Simulation summary

| Crystal | Symmetry | System | Functional | Result |
|---|---|---|---|---|
| La2Rh4IrB4 | Fmmm | - | r2SCAN | plasma frequency 2.70 eV; Fermi velocity v_F (rms) 3.42 ×10⁵ m/s; ρλ 24.5 ×10⁻¹⁶ Ω m²; ω_p,min 1.71 eV; maximum plasma frequency 3.68 eV; ρλ along the most favorable axis 14.4 ×10⁻¹⁶ Ω m² |
| ordered BaSe0.25S0.75 | P2/m, No. 10 | - | r2SCAN+rVV10 | average frequency weighted by the Ba partial VDOS 91 cm^-1; average frequency weighted by the Se partial VDOS 117 cm^-1; average frequency weighted by the S partial VDOS 177 cm^-1 |
| CrB-type ZrSi | - | at T = 600 K | r2SCAN | cubic anharmonicity of the forces at classical thermal amplitudes as a percentage of the harmonic term 17; percentage share of four-phonon interactions in the scattering of heat-conducting phonons 5; wave-like tunneling share of κ_L in percent 1 |
| Ti4O3F9 | C2, No. 5 | - | HSE06 | calculated minimum direct energy gap 0.96 eV |